First-principles data

At the GGA-PBEsol level, Ti2MnAu9 [P4/mmm] (remark: doubtful; another spin order may be lower) shows a magnetic moment of 7.51 μB/formula unit. According to GGA-PBE, the titanium tungsten silicide Ti<sub>3</sub>W<sub>2</sub>Si<sub>3</sub> [#193] has a total spin moment of 0.00 μB/formula unit. According to GGA-PBEsol, Sr<sub>5</sub>Ga<sub>5</sub>Si<sub>3</sub>H<sub>2</sub> [#160] has a net magnetic moment of 0.00 μB per formula unit. According to r²SCAN+rVV10, K<sub>2</sub>CaSi<sub>4</sub>O<sub>10</sub> [#2] has a total spin moment of 0.00 μB per formula unit.